Calculated properties

Nb4SiSe8 (R3m) by r²SCAN -> unit cell volume (hexagonal axes) 860.7 Å³, number of atoms in the cell 39
WTa2N3 (P-6m2) by PET-OMat-S (machine-learned potential) -> unit cell volume (6 atoms) 64.71 Å³
PtSeSO8 (Cm) by optB88-vdW -> unit cell volume (22 atoms) 302.5 Å³
LaCu2P2 (I4/mmm) by r2SCAN+SOC -> unit cell volume (Z = 2) 170.6 Å³
Li3PdHF2 (P-6m2) by r²SCAN -> unit cell volume 68.74 Å³, number of atoms in the cell 7
BaSrZrGeO6 (F-43m) by MACE-MPA-0 (machine-learned potential) -> unit cell volume 532.2 Å³, number of formula units Z 4
LaAlO3 (P21/m) by GGA-PBEsol -> unit cell volume (10 atoms) 138.7 Å³
ScCuS2 (R-3m) by GGA-PBEsol -> unit cell volume (hexagonal axes) 253.8 Å³, number of formula units Z 3, volume per atom 21.15 Å³
Ti2V4Al3N3 (C2/c) by r²SCAN -> unit cell volume (48 atoms) 578.4 Å³
MgZn3S4 (P-43m) by optB88-vdW -> unit cell volume 169.5 Å³, number of formula units Z 1, volume per atom 21.19 Å³
PSO2F5 (P1) by r2SCAN+D4 -> unit cell volume (Z = 1) 130.5 Å³
YHfZrTi (Cm) by AM05 -> unit cell volume 361.9 Å³, number of formula units Z 4